Computed values

When Rb2Ce2US6 [C2/m] is calculated with r²SCAN+rVV10, the formation enthalpy is -2.02 eV per atom.
We ran r²SCAN+rVV10 on Rb2MgU2Te6 [C2/m] and found that its formation enthalpy is -1.10 eV per atom.
We ran rVV10 on half-Heusler DyNiSb and found that its formation enthalpy is -0.84 eV per atom.
When Zn(IO3)2 [P21] is calculated with PBE0, the formation enthalpy is -0.51 eV per atom.
We ran DFT (r2SCAN) on Ba2PrSbO6 [R-3] and found that its formation enthalpy is -2.83 eV per atom.
When a randomly mixed alloy of (Mg0.738Mn0.262)2Si [Fm-3m] is calculated with DFT (r2SCAN), the formation enthalpy is -0.14 eV per atom.
When Ta2CoNi5Al4 [I4/mmm] is calculated with DFT (r2SCAN), the formation enthalpy is -0.50 eV per atom.
When KYMnWO6 [P21] is calculated with r²SCAN+U, the formation enthalpy is -2.69 eV per atom.
We ran hybrid DFT (HSE06) on PbMn13SeS13 [P1] and found that its formation enthalpy is -1.09 eV per atom.
When Ag3Cr2O8 [Cmce] is calculated with DFT (r2SCAN), the formation enthalpy is -1.19 eV per atom.
When KNa4CuO2Te [P4/mmm] is calculated with DFT (r2SCAN), the formation enthalpy is -1.20 eV per atom.
We ran r²SCAN+U on K5Ce2(SO4)6·H2O [Cc] and found that its formation enthalpy is -2.16 eV per atom.